{"compound": "Ba7Bi2V6O25", "space_group": "P1, No. 1", "method": "DFT (r2SCAN)", "unit cell volume (Z = 1) [Å³]": 614.8}
{"compound": "Cu5Co3Ni6", "space_group": "Cm", "method": "PET-OMat-S (machine-learned potential)", "unit cell volume (28 atoms) [Å³]": 312.2}
{"compound": "YScMg14", "space_group": "Cm, No. 8", "method": "DFT (r2SCAN)", "unit cell volume (Z = 8) [Å³]": 3011, "volume per atom [Å³]": 23.52}
{"compound": "ZrAuIn2", "space_group": "P4/mmm, No. 123", "method": "DFT (r2SCAN)", "unit cell volume [Å³]": 82.28, "number of atoms in the cell": 4, "volume per atom [Å³]": 20.57}